Calculated properties

Cs3RhO3 (space group Cmcm) | r2SCAN+rVV10 | vibrational entropy (50 K) 56.7 J/(mol K) | vibrational entropy (100 K) 123.2 J/(mol K) | vibrational entropy (200 K) 212.8 J/(mol K) | vibrational entropy (298 K) 272.3 J/(mol K) | vibrational entropy (600 K) 385.7 J/(mol K) | vibrational entropy (1000 K) 472.5 J/(mol K)